Computed values

| Formula | Space group | Theory | Remark | Result |
|---|---|---|---|---|
| ThOsH6 | No. 166 | r²SCAN | - | unit cell volume (hexagonal axes, Z = 3) 208.1 Å³ |
| TiVWSi6 | No. 42 | PET-MAD-S 1.6 (machine-learned potential) | - | conventional cell volume 474.4 Å³; number of atoms in the cell 36; volume per atom 13.18 Å³ |
| LiIrIn2 | Fm-3m | vdW-DF-cx | - | unit cell volume (Z = 4) 275.9 Å³ |
| MnFe | No. 123 | GGA-PBE | doubtful | conventional cell volume 21.22 Å³; number of formula units Z 1 |
| SrPH | No. 160 | PBEsol+D3 | - | conventional cell volume (hexagonal axes, Z = 3) 177.1 Å³; volume per atom 19.68 Å³ |
| La8GeSb5 | No. 82 | r2SCAN+rVV10 | - | volume of the conventional unit cell (28 atoms) 892.1 Å³ |
| Rh2Mo3O12 | No. 60 | r2SCAN+U | - | volume of the conventional unit cell (68 atoms) 1100 Å³ |
| InBi4Se7 | No. 164 | r2SCAN+rVV10 | - | cell volume V 340.2 Å³; number of formula units Z 1 |